compound	space group	theory	result
TiSnO4	Cmmm	DFT (PBEsol)	unit cell volume 135.5 Å³; number of formula units Z 2
Ta4Os2NiPdSn4	I-4, #82	DFT (r2SCAN)	unit cell volume 465.9 Å³; number of atoms in the cell 24; volume per atom 19.41 Å³
NiAs	Cmc21, #36	DFT (PBEsol)	unit cell volume (Z = 12) 332.7 Å³
CaGaAlSe4	Cmcm	r2SCAN+rVV10	unit cell volume 727.6 Å³; number of formula units Z 4
IrBiS	P213	vdW-DF3-opt2	unit cell volume 236.7 Å³; number of formula units Z 4; volume per atom 19.73 Å³
GaVO4	Fd-3m, #227	r2SCAN+D3(BJ)-ATM	unit cell volume 548.1 Å³; number of atoms in the cell 48
TlVHBr2	C2, #5	r2SCAN+U+rVV10	unit cell volume 491.2 Å³; number of formula units Z 4; volume per atom 24.56 Å³
Ca4SbAs	P4/mmm	DFT (LDA)	unit cell volume 173.4 Å³; number of formula units Z 1
MgMoO4	C2/c, #15	DFT (PBEsol)	unit cell volume 270.3 Å³; number of formula units Z 4
IrTeBr	P-3m1	r2SCAN+D4	unit cell volume 152.3 Å³; number of atoms in the cell 6
Y2Rh2Zn15	R-3m, #166	DFT (r2SCAN)	unit cell volume (hexagonal axes, 57 atoms) 876.7 Å³
ordered Ba0.5Sr0.5TiO3	P4/mmm, #123	MACE-MPA-0+D3(BJ) (machine-learned potential)	unit cell volume 124.4 Å³; number of atoms in the cell 10
HfFeSi2	Pnma, #62	DFT (r2SCAN)	unit cell volume (Z = 4) 222.2 Å³
BaAlAu2Ga	I-4m2, #119	hybrid DFT (HSE06)	unit cell volume (Z = 2) 234.1 Å³; volume per atom 23.41 Å³
SrAcCo2O6	I-4m2, #119	DFT (r2SCAN)	unit cell volume (Z = 2) 229.6 Å³
LuInV2O8	I-4m2, #119	DFT (r2SCAN)	unit cell volume 299.6 Å³; number of atoms in the cell 24
VNiGa	F-43m, #216	DFT (r2SCAN)	unit cell volume (12 atoms) 167.9 Å³
YInSe2	R3m, #160	hybrid DFT (HSE06)	unit cell volume (hexagonal axes) 346.8 Å³; number of atoms in the cell 12; volume per atom 28.90 Å³
TiNi4Cu	F-43m, #216	HISS	unit cell volume (24 atoms) 275.4 Å³
Ca2TiO4	P4122, #91	hybrid DFT (HSE06)	unit cell volume (28 atoms) 377.4 Å³
BaCa2MgPd	P4/mmm, #123	DFT (r2SCAN)	unit cell volume (5 atoms) 172.5 Å³
Sr2Au(PO4)2	C2/m, #12	DFT (r2SCAN)	unit cell volume (Z = 2) 387.9 Å³; volume per atom 14.92 Å³
NbCo2Al	P4/mmm, #123	DFT (PBE)	unit cell volume (Z = 1) 51.38 Å³
Cr6CoGa3	P4/mmm, #123	BEEF-vdW	unit cell volume (Z = 1) 129.4 Å³